{"compound": "Zr4Mo3Re3Tc2", "space_group": "No. 166", "method": "the bands' velocities (r2SCAN, with PBEsol's spin-orbit correction)", "plasma energy in r2SCAN, with any correction for spin-orbit coupling [eV]": 3.61}